DFT-PBE gives cesium ferrate (#11) a calculated density of 3.55 g/cm³, an E_hull (compound itself excluded from the hull) of -190 meV/atom and an atomization energy per atom of 4.17 eV per atom.

MACE-MPA-0 (machine-learned potential) predicts that Al5Cu (#10) has a frequency of the lowest Γ-point optical mode (negative values denote imaginary frequencies) of 69.63 cm^-1.

Slack's formula on r2SCAN's elastic constants gives URb4O5 (#79) a lattice thermal conductivity estimated with the Slack equation at 300 K of 1.2 W/m-K.

DFT-r2SCAN predicts that BePt2Li (#166) has a calculated density of 12.91 g/cm³, an E_hull (compound itself excluded from the hull) of 181 meV/atom, an atomization energy per atom of 4.75 eV per atom and a Fermi-level density of states of 0.37 per eV per atom.

PBEsol+DMFT at 600 K, paramagnetic predicts that VTlI4 (#88) (double counting: following, kelvin: 600) has a DMFT band gap in the paramagnetic phase of 0.9 eV, a maximum persistent local magnetic moment along one axis in the paramagnetic state (DMFT) of 2.1 μ_B and a largest DMFT instantaneous local moment m_inst along the spin quantisation axis of 2.36 μ_B.

DFT-r2SCAN gives HgCsCl3 (#140) a magnetic moment per atom of 0.0 μB/atom.

DFT-r2SCAN predicts that L12 LaPb3 (Pm-3m) has a magnetic moment per atom of 0.0 μB/atom.

DFT-r2SCAN gives Y4H5 (#111) an atomic volume of 16 Å3/atom.

r2SCAN+D4 predicts that scandium oxychloride (#59) has an atomic volume of 19 Å3/atom.

PET-MAD-S 1.6+D3(BJ) (machine-learned potential) predicts that a freestanding sheet of Sb4S3Se3 (#10) (1 layer) has an energy of cleavage of 0.3 J m-2.

DFT (LDA) predicts that a freestanding sheet of cadmium fluoride has a theoretical Eg^dir of 3.600 eV.

DFT-PBEsol predicts that Zr3RuN4 (#139) has a formation energy of -1.3 eV per atom.

HSE06+D3 gives MoSeS (P-6m2) a magnetic moment per atom of 0.0 μB/atom.

Stillinger-Weber (force field) predicts that Zn2SSe (P-4m2) (-2% biaxial strain in the (001) plane) has a ΔE vs. the undeformed cell of 5.660 meV/atom and a mean biaxial stress (tension positive) of -2.183 GPa.

r2SCAN+rVV10 with independent particles and HSE06's gap, at long wavelengths gives PtCs2S2 (#71) a static birefringence Δn (IPA) of 0.504 and a long-wavelength refractive index (IPA) of 2.32.

PET-OMAD-S (machine-learned potential) gives TiZrC2 (#123) a bulk modulus B0 of 224 GPa.